First-principles data

Rh [Fm-3m] by GGA-PBEsol → unit cell volume 54.13 Å³, number of atoms in the cell 4
PbGe5 [No. 44] by rSCAN → unit cell volume 309.1 Å³, number of formula units Z 2
Ba2MnSi3 [No. 69] by GGA-PBEsol → cell volume V 1202 Å³, number of formula units Z 8
monteponite (CdO) by r2SCAN+D3(BJ) → cell volume (8 atoms) 103.0 Å³
As2SSe2 [No. 166] by rev-vdW-DF2 → volume of the conventional unit cell (hexagonal axes, Z = 3) 332.7 Å³
Zr4RhPd [P4/mcc] by r²SCAN → unit cell volume (12 atoms) 239.9 Å³, volume per atom 19.99 Å³
BaSrGaGe [No. 38] by MS-B86bl → unit-cell volume 266.4 Å³, number of formula units Z 2, volume per atom 33.30 Å³
SmNi2Sb2 [P4/nmm] by r²SCAN → unit cell volume (Z = 2) 194.6 Å³
V4WRu [No. 123] by GGA-PBEsol → unit cell volume 80.14 Å³, number of atoms in the cell 6
GaAl3AsSb3 [P3m1] by HSE → unit cell volume 221.9 Å³, number of atoms in the cell 8, volume per atom 27.73 Å³
Al3NPAs [No. 156] by HSE → unit-cell volume 105.0 Å³, number of atoms in the cell 6
Cs5P5Se12 [No. 81] by vdW-DF2 → cell volume V (Z = 2) 1624 Å³
Al4P3N [No. 160] by r²SCAN → unit cell volume (hexagonal axes) 426.8 Å³, number of atoms in the cell 24, volume per atom 17.78 Å³
Cd4Hg2SeS5 [No. 156] by GGA-PBEsol → unit-cell volume 305.5 Å³, number of formula units Z 1
Sc2O3 [No. 167] by rigid-ion Morse (force field) → volume of the conventional unit cell (hexagonal axes, 30 atoms) 352.3 Å³
NbAl [No. 62] by r2SCAN-L → unit cell volume 133.5 Å³, number of atoms in the cell 8